[r2SCAN meta-GGA] antiperovskite Mn3PtN (Pm-3m) (remark: not the ground state): unit-cell volume (Z = 1) = 62.87 Å³
[DFT (PBEsol)] Hf3Si (I4/mmm): unit-cell volume (8 atoms) = 152.5 Å³
[vdW-DF3-opt2] Zr₄GeC₂Se (P6̄m2): unit-cell volume (8 atoms) = 130.7 Å³
[r2SCAN meta-GGA] AuScS₂ (P3m1): unit-cell volume = 82.75 Å³, number of atoms in the cell = 4
[r2SCAN+U] 4H-strontium manganite: unit-cell volume (Z = 4) = 233.4 Å³, volume per atom = 11.67 Å³
[r2SCAN+D3(BJ)] carbon disulphide (R3̄c): unit-cell volume (hexagonal axes, Z = 24) = 1888 Å³
[r2SCAN meta-GGA] Al₁₂Mg₁₆S (R3m): unit-cell volume (hexagonal axes, 87 atoms) = 1717 Å³
[HSE06 hybrid DFT] CaGeP₂O₈ (C2/m): unit-cell volume (Z = 2) = 279.7 Å³
[r2SCAN meta-GGA] Zr₄N₅ (C2/m): unit-cell volume = 237.8 Å³, number of formula units Z = 2
[PET-MAD-S 1.6 (machine-learned potential)] ordered InTe₀.₆S₀.₄ (I4/mmm): unit-cell volume = 545.6 Å³, number of atoms in the cell = 20
[PET-OMat-S (machine-learned potential)] Cu₂NiPt (P4/mmm): unit-cell volume (Z = 1) = 50.25 Å³
[r2SCAN meta-GGA] MnCo6Al5 (Cmmm): unit-cell volume (24 atoms) = 274.3 Å³